Compound	Space group	Case	Theory	Median free path (heat carriers) [nm]	Median speed (heat carriers) [km/s]	Median lifetime (heat carriers) [ps]
Mo3Al8	C2/m	at 300 K	r2SCAN	39	4.3	8.7
VSc2MnO6	P1	at 600 K	r²SCAN+U	20	4.0	4.3
AlGaTeO6	P4_2nm	at 300 K	r2SCAN	88	4.4	17
α-tantalum hemicarbide	P-3m1	at 600 K	r2SCAN	140	2.1	46
V2FeAgO7	P-1	at 300 K	r²SCAN+U	2.1	1.9	1.3
Cs4SiTe4	P-43n	at 300 K	r²SCAN+rVV10	16	1.2	11
ZnMg6CaO8	P4/mmm	at 300 K	r2SCAN	70	5.2	16
Sc2MnCoO6	P2_1/c	at 300 K	r²SCAN+U	18	3.8	4.7
Ba2ScIrO6	Fm-3m	at 300 K	r2SCAN	54	3.0	18
MgSrBaP2	Cmc2_1	at 300 K	r²SCAN+rVV10	44	2.3	19
PtSeS	P3m1	at 600 K	r²SCAN+rVV10	68	2.8	16
NiMgSi2O6	C2/c	at 600 K	r²SCAN+U	18	4.4	3.8
ScTlSe2	R-3m	at 300 K	r²SCAN+rVV10	5.0	2.0	2.8
GdInO3 (gadolinium indate)	P6_3cm	at 300 K	r2SCAN	150	2.8	34
CrBON	Pmc2_1	at 300 K	r2SCAN	24	4.4	5.3
In2Mg2SeS4	P-3m1	at 600 K	r²SCAN+rVV10	18	2.2	8.2
Bi2PdRuZr2	I-42d	at 300 K	r2SCAN	74	2.2	30
FeOF	Pmn21	at 600 K	r²SCAN+U	4.1	3.4	1.2
spinel cobalt ferrite	-	at 300 K	r²SCAN+U	160	3.7	43
Ti8C5	R-3m	at 600 K	r2SCAN	56	4.6	12
BiZn2ScO6	R3	at 600 K	r2SCAN	17	2.9	4.8
SrTeO4 (strontium tellurate)	Pbcn	at 300 K	r2SCAN	20	2.1	9.9
baddeleyite-type NbON	P21/c	at 300 K	r2SCAN	52	4.1	11
PtK2S2	Immm	at 300 K	r2SCAN	16	2.3	6.5
GaCoMnTa	F-43m	at 300 K	r2SCAN	55	2.9	15
RhGaSe3	Pnma	at 600 K	r²SCAN+rVV10	33	1.9	16
Mg5CaSb4	P-3m1	at 300 K	r²SCAN+rVV10	12	2.0	5.5
ZrHfMg2N4	P2/m	at 300 K	r2SCAN	45	4.0	10
montebrasite (LiAlPO5H)	-	at 600 K	r2SCAN	14	4.7	2.7
Fe5Sr4BaO15	P4/mmm	at 300 K	r²SCAN+U	11	3.7	3.5
Cs2ZrO3 (cesium zirconate)	Cmcm	at 300 K	r2SCAN	3.6	2.7	1.2
ZnInF6	R-3	at 300 K	r2SCAN	18	2.8	6.1